Simulation summary

Task: estimate the r2SCAN+rVV10 shifted to the HSE06 gap result for C14H14O5 (space group P-1).
Answer: calculated E_onset − E_g 0.00 eV, photon energy at which the direct absorption coefficient reaches 10 μm⁻¹ 2.85 eV, absorption coefficient at 589 nm from direct transitions 0.00 per μm and theoretical maximum power conversion efficiency of a 0.5 μm thick solar cell from direct absorption 6.3 %

Task: estimate the r²SCAN result for LuNi5 (space group P6/mmm).
Answer: shear modulus 84 GPa and elastic modulus 216 GPa

Q: What does HSE06+SOC give for conduction electrons in monoclinic Ag₂SiS₃ (space group P2₁/c)?
A: The highest power factor normalised by the relaxation time at 900 K with a Seebeck coefficient of magnitude no less than 100 microvolts per K is 10 ×10¹⁰ W/(m K² s).

Q: What does r²SCAN give for rhombohedral Al₉Sr₄Ba (space group R3̄m)?
A: The electric field gradient V_zz at Ba is -3.48 ×10²¹ V/m², the Ba-site field-gradient asymmetry parameter is 0.00, the Ba quadrupolar coupling magnitude is 19.9 MHz and the highest NQR transition frequency for Ba is 9.93 MHz.

Task: estimate the r²SCAN result for monoclinic GaPt₂Mg₈ (space group C2/m).
Answer: unscreened Drude plasma frequency ħω_p 5.09 eV, unscreened plasma energy (minimum over polarisation directions) 4.33 eV, lowest plasmon energy ħω_pl 12.73 eV, plasmonic FOM (−Re ε/Im ε) at 633 nm 0.92, percentage of solar radiation absorbed by an opaque slab 26 % and visible transmittance T_vis at a film thickness of 10 nm 23 %

Q: What does r²SCAN give for monoclinic Mo₂Ta₂C₃ (space group C2/m)?
A: The n(Ta 5d) per atom summed over filled states is 3.7, the n(Mo 4d) per atom summed over filled states is 5.1, the DOS-weighted average of E − E_F over occupied Mo 4d states is -3.70 eV, the n(C 2p) per atom summed over filled states is 3.3 and the DOS-weighted average of E − E_F over occupied C 2p states is -5.43 eV.

Task: estimate the r²SCAN result for Sr2Mn2O4Se (space group Pnma).
Answer: per-axis rms displacement of Sr atoms from equilibrium at 0 K 0.042 Å, per-axis rms displacement of Mn atoms from equilibrium at 0 K 0.042 Å, per-axis rms displacement of O atoms from equilibrium at 0 K 0.056 Å and per-axis rms displacement of Se atoms from equilibrium at 0 K 0.046 Å

Q: What does r²SCAN give for Ti2FePt2CuAl2 (space group P-4m2)?
A: The C11 is 295 GPa, the C12 is 85.5 GPa, the C13 is 156 GPa, the C33 is 222 GPa, the C44 is 99.8 GPa and the C66 is 34.3 GPa.

Q: What does r²SCAN give for monoclinic PdCo₂Rb₂S₄ (space group C2/m)?
A: The average atomic basin volume of rubidium from Bader analysis is 27.6 Å^3, the average atomic basin volume of cobalt from Bader analysis is 13.6 Å^3, the average atomic basin volume of palladium from Bader analysis is 19.9 Å^3 and the average atomic basin volume of sulfur from Bader analysis is 26.8 Å^3.

Task: estimate the r²SCAN result for orthorhombic In₃CuNi (space group Imma).
Answer: ΔH_f -0.1 eV atom⁻¹

Task: estimate the BLYP+D3(BJ) result for CClF3 (space group Cmc21) (at 8 GPa).
Answer: lowest optical phonon frequency at Γ (imaginary shown as negative) 58.98 cm^-1

Q: What does r²SCAN give for orthorhombic Ga₃AgLa₂ (space group Fmmm)?
A: The shear modulus is 34.2 GPa, the elastic modulus is 88.0 GPa, the Poisson coefficient is 0.29, the volumetric mass density is 6.80 g/cm3, the bulk modulus is 65.4 GPa and the universal anisotropy is 0.89.

Task: estimate the r²SCAN result for orthorhombic SnIn (space group Cmmm).
Answer: colour parameter L* 94, colour parameter a* -1, CIELAB b* -1 and C*_ab 2

Q: What does r²SCAN give for MgAl2GeN4 (space group I-42m)?
A: The volumetric mass density is 3.89 g/cm3, the energy relative to competing phases is 38 meV per atom and the atomisation energy per atom is 5.14 eV atom⁻¹.

Q: What does HSE give for a Ge–H defect pair (Ge_C–Hᵢ) in diamond (C) (remark: shallow levels aren't counted)?
A: The most positive stable charge state is 1 e and the minimum stable charge is -1 e.

Q: What does WC give for tetragonal AuNb₂ (space group I4/mcm)?
A: The DOS within ~0.2 eV of E_F is 0.969 states/eV per atom.